Calculations on Ti2HfS4Se2 (Cm) with r2SCAN+D3(BJ) yield a formation energy from the elements of -1.58 eV/atom.
Calculations on Rb4EuI6 (R-3c) with r2SCAN+rVV10 yield a formation energy from the elements of -1.76 eV/atom.
Calculations on BaFeCoP2O8 (R3) with r²SCAN yield a formation energy from the elements of -2.44 eV/atom.
With SevenNet-0 (machine-learned potential), we obtain for MoPd8 (I4/mmm) a formation energy from the elements of -0.09 eV/atom.
Calculations on PbSn2ZnTe4 (P4mm) with DFT-LDA (remark: doubtful: it includes the strain energy of another functional's geometry) yield a formation energy from the elements of -0.19 eV/atom.
With r²SCAN, we obtain for Na2MgCrF7 weberite a formation energy from the elements of -3.31 eV/atom.
With r²SCAN, we obtain for NbMo3B4 (Amm2) a formation energy from the elements of -0.60 eV/atom.
With r²SCAN, we obtain for SrLi2Ni (Cmcm) a formation energy from the elements of 0.12 eV/atom.